Computed values

compound; space group; method; result
Ca3Ga2Si; Pnma, #62; r²SCAN; cell volume (24 atoms) 620.4 Å³
BN; F-43m; HSE06; "cell volume 46.48 Å³; number of formula units Z 4"
ReSSe; P-6m2, #187; PBE+D3(BJ); unit cell volume (Z = 2) 107.7 Å³
ZnMg4SeTe4; Imm2; GGA-PBEsol; "conventional cell volume 614.6 Å³; number of atoms in the cell 20"
CaMgAsI; Pmm2, #25; SevenNet-0 (machine-learned potential); volume of the unit cell (4 atoms) 145.6 Å³
AlPt5P; P4/mmm, #123; mBEEF; "volume of the conventional unit cell (7 atoms) 100.7 Å³; volume per atom 14.38 Å³"
Rb2SnAs2O6; P-3m1, #164; r2SCAN+rVV10; unit-cell volume (11 atoms) 179.1 Å³
K2Mg2Si2O7; P-31m, #162; GGA-PBEsol; unit cell volume (Z = 1) 147.6 Å³
TlAlH4; I-4m2, #119; GGA-PBE; "unit cell volume (Z = 2) 184.5 Å³; volume per atom 15.38 Å³"
Ra2PbSn2S5; Pc; r2SCAN+rVV10; "unit-cell volume 623.0 Å³; number of atoms in the cell 20"
BaMgPb; Pnma, #62; PET-OMAD-S (machine-learned potential); volume of the conventional unit cell (Z = 4) 388.6 Å³
Zr4RuAlC2; P-6m2, #187; GGA-PBEsol; "unit cell volume 128.3 Å³; number of formula units Z 1"
Rb2CdHgSb2; P-6m2, #187; PET-MAD-S 1.6 (machine-learned potential); "unit cell volume 221.5 Å³; number of formula units Z 1"
Zn4TlP3; P4/mmm, #123; r²SCAN; "cell volume 159.0 Å³; number of formula units Z 1"
Mg4GeSiO8; C2/m; GGA-PBE; cell volume V (28 atoms) 288.4 Å³
wurtz-stannite Cu2CdSiSe4; -; r²SCAN; "unit-cell volume 358.6 Å³; number of atoms in the cell 16; volume per atom 22.41 Å³"
GeSb2S7; P63cm, #185; r2SCAN+rVV10; "conventional cell volume 529.0 Å³; number of formula units Z 2"
tsumoite (bismuth monotelluride); -; GFN1-xTB (tight binding); volume of the unit cell (Z = 6) 371.0 Å³
CdHg2Zn2Se5; I-4m2, #119; Stillinger-Weber (force field); "unit cell volume 515.6 Å³; number of formula units Z 2"
CsSbS2; P21/c, #14; HSE06; "unit cell volume 556.6 Å³; number of formula units Z 4"
calcium molybdate (CaMoO4); Cmcm, #63; GGA-PBEsol; "conventional cell volume (24 atoms) 347.3 Å³; volume per atom 14.47 Å³"
europium hexaboride (EuB6); Pm-3m, #221; vdW-DF2; volume of the conventional unit cell (Z = 1) 73.50 Å³
TaVPt6; Cmmm; r²SCAN; "cell volume V 243.2 Å³; number of atoms in the cell 16; volume per atom 15.20 Å³"
CaCuZn; Imma; HSE06; "unit cell volume 233.6 Å³; number of formula units Z 4; volume per atom 19.47 Å³"